Compound & Space group & System & Theory & Remark & Result \\
\hline
face-centered cubic Al(111)/hexagonal BN(0001) & - & - & r2SCAN+rVV10 & this method failed a lab check: work of separation & work of separation 0.34 J/m² \\
thallium gallium ditelluride & I4/mcm & - & r2SCAN+rVV10 & - & density 7.14 g/cm³; energy above competing phases -75 meV/atom; cohesive energy 3.02 eV/atom \\
CdGeN2 & Pna21 & - & r2SCAN+rVV10 & - & energy of formation -0.17 eV/atom \\
Bi₂Zn & P3̄m1 & strained +3.6% in shear between [11̄00] and [0001] & r2SCAN meta-GGA & - & theoretical band gap 0.00 eV \\
CuNa₄KO₂Se & P4/mmm & +1.5% [001] uniaxial strain & r2SCAN meta-GGA & without LO-TO splitting & top optical phonon 644 cm-1 \\
dolomite-type MgSnB₂O₆ & - & aluminum dopant on a magnesium site (Al_Mg), at the chemical potential limit most favorable to the defect & r2SCAN with HSE06 band edges & - & formation energy with Fermi level in mid gap -0.03 eV \\
ZnPt₃V₂ & P4/mmm & -0.75% [001] uniaxial strain & SevenNet-l3i5 (machine-learned potential) & - & volume 14.4 Å³/atom \\
TlVF2 & R-3m & - & HSE06 hybrid DFT & - & theoretical band gap 0.00 eV \\
monoclinic ErLiO₂ & - & - & r2SCAN meta-GGA & - & rms displacement along one axis at 298 K (Li) 0.136 Å; rms displacement along one axis at 298 K (Er) 0.064 Å; rms displacement along one axis at 298 K (O) 0.081 Å \\
BiCuO2 & C2/m & electrons & r2SCAN+SOC & The undoped crystal's own electrons and holes change the coefficient by 10 μV/K or more up to 10¹⁸ per cm³ at 900 K, and the second set's often at heavier doping and lower temperature too. Those values hang on the gap, and on giving electrons and holes the same relaxation time. r2SCAN usually makes a gap too narrow. HSE06 gives these bands a gap of 1.86 eV & highest power factor over relaxation time (300 K) 2.7 ×10¹⁰ W/(m K² s); highest power factor over relaxation time (600 K) 7.3 ×10¹⁰ W/(m K² s); highest power factor over relaxation time (900 K) 13 ×10¹⁰ W/(m K² s) \\
rhombohedral CdCN₂(011̄2)/hexagonal MoSe₂(0001) heterostructure & - & - & r2SCAN+rVV10 with HSE06 band edges & - & valence offset (film less substrate) -0.03 eV; conduction offset (film less substrate) 2.17 eV \\
P63/mmc PtSb(10-11) on P61 In2Se3(10-10) & - & - & r2SCAN+rVV10 with HSE06 band edges & this method failed a lab check: a barrier's change between two metals on one substrate & electron barrier 0.71 eV; hole barrier 1.16 eV \\
C₁₆H₁₀N₂OS & P1̄ & - & r2SCAN+rVV10 shifted to the HSE06 gap & - & refractive index at 589 nm (at 41° from c) 1.70; refractive index at 589 nm (at 39° from a) 2.24; refractive index at 589 nm (at 32° from b) 2.29 \\
2-MnP4 & P-1 & P migration by the interstitial mechanism, path: the easiest that leads in all three directions & r2SCAN on a learned potential's paths & - & migration barrier in all three directions 1.51 eV \\
MgSrBaSbAs & Cmc2₁ & - & r2SCAN meta-GGA & signs depend on the cell's orientation & second-harmonic coefficient (d32) -9.51 pm/V; second-harmonic coefficient (d31) -9.43 pm/V; second-harmonic coefficient (d33) -1.57 pm/V \\
CaSrF₄ & P4/mmm & - & r2SCAN meta-GGA & - & shear modulus 38.4 GPa; Young's modulus 99.5 GPa; Poisson ratio 0.30; density 3.81 g/cm³; hydrostatic bulk modulus 81.0 GPa; universal anisotropy index 0.22 \\
crednerite MnCuO₂ & - & - & r2SCAN0 & - & elastic constant C33 427 GPa; elastic constant C44 26.6 GPa; elastic constant C66 53.3 GPa \\
C2H6Hg & P21/c & +3.38% shear strain between [001] and [010] & r2SCAN+D3(BJ) & - & mean electron mass 0.76 m_e \\
Ba₆Ge₂Br₃Cl & C2/m & - & HSE06 hybrid DFT & - & theoretical band gap 0.11 eV \\
AuRb₃I₂ & Immm & - & r2SCAN+rVV10 shifted to the HSE06 gap & - & onset of direct absorption at 1 per μm 3.98 eV; theoretical onset above band gap 0.03 eV; onset of direct absorption at 10 per μm 4.02 eV; direct absorption at 589 nm 0.00 per μm; efficiency of an ideal solar cell 0.5 μm thick by direct absorption 0.0 % \\
YS on InGaP₂(110) & - & - & r2SCAN with HSE06 band edges & this method failed its lab check & electron barrier 0.65 eV; hole barrier 1.09 eV \\
Zn₂TeSe & P4̄m2 & interstitial hydrogen (Hᵢ) & DD-RSH-CAM & - & transition level above valence band (+1/-1) 1.45 eV; transition level below conduction band (+1/-1) 0.98 eV \\
Ag2PtO4 & C2/m & - & r2SCAN meta-GGA & - & plasma frequency 1.01 eV; rms Fermi velocity 1.90 ×10⁵ m/s; resistivity times mean free path 99.7 ×10⁻¹⁶ Ω m²; lowest plasma frequency 0.68 eV; highest plasma frequency 1.21 eV; resistivity times mean free path along best axis 77.5 ×10⁻¹⁶ Ω m² \\
gallia & Pbcn & - & r2SCAN meta-GGA & - & net moment 0.00 μB/atom \\